Simulation summary

crystal, symmetry, system, functional, remark, result
AgCu2PSe4, No. 121, -, r²SCAN, -, CBM effective mass 0.11 m0
columbite-type MgV2O6, No. 60, "F-on-O substitution (F_O), 8d site (0.1, 0.4, 0.05)", r2SCAN with HSE06 band edges, further charges may be stable, zero-phonon transition energy for hole capture by the q = 0 defect 2.51 eV; average phonon energy ⟨ħω⟩ for hole trapping at a defect of charge 0 81 meV; luminescence band maximum for radiative capture of a hole by the defect with charge 0 1.81 eV
Sr2CdI6, C2/m, on the lattice of Sr2MgI6, LDA, -, calculated direct band gap 2.122 eV
C4H10N2O10Zn, No. 15, -, r2SCAN+rVV10, -, rms vibrational amplitude of nitrogen along a single axis at T = 0 K 0.062 Å; rms vibrational amplitude of hydrogen along a single axis at T = 0 K 0.130 Å; rms vibrational amplitude of zinc along a single axis at T = 0 K 0.049 Å; rms vibrational amplitude of carbon along a single axis at T = 0 K 0.063 Å; rms vibrational amplitude of oxygen along a single axis at T = 0 K 0.075 Å
Ti3Rh, No. 71, -, r²SCAN, -, spectral extent of optical hyperbolicity 0.00 eV; avg. Im ε_inter for λ from 800 to 2500 nm 49
Cd3ZnSe4, No. 215, -, HSE06 + SOC, -, Seebeck coefficient at zero doping and 900 K with 1/τ(E) ∝ DOS(E) -862 μV/K
NpV2PoO8, No. 8, -, r2SCAN+U, -, electric field gradient (EFG) Vzz at polonium nuclei -70.7 ×10²¹ V/m²; (Vxx − Vyy)/Vzz at the Po site 0.31
BaCaYSbO6, No. 216, -, r²SCAN, -, "Eg (r2SCAN, no SOC) 4.45 eV"
HfBi2, No. 140, -, r2SCAN+rVV10, -, ratio of absorption cross-section to particle volume for a small sphere suspended in water at wavelengths of 400 to 700 nm 9.4 μm²/μm³; ratio of absorption cross-section to particle volume for a small sphere suspended in water at wavelengths of 700 to 1350 nm 3.5 μm²/μm³
Ba4YMg5, No. 123, -, r²SCAN, -, bare plasma frequency ωpl 3.19 eV; root-mean-square Fermi velocity 4.36 ×10⁵ m/s; bulk resistivity × electron mean free path 22.4 ×10⁻¹⁶ Ω m²; minimum plasma frequency 2.60 eV; maximum plasma frequency 3.44 eV; ρλ along the most favorable axis 18.8 ×10⁻¹⁶ Ω m²
La2NiAu3Sn4, P-4m2, -, r²SCAN, -, formation energy -0.6 eV atom⁻¹
Nb5Ni4As4, I4/m, -, r²SCAN, -, ratio of absorption cross-section to particle volume for a small sphere suspended in water at wavelengths of 400 to 700 nm 12 μm²/μm³; ratio of absorption cross-section to particle volume for a small sphere suspended in water at wavelengths of 700 to 1350 nm 4.3 μm²/μm³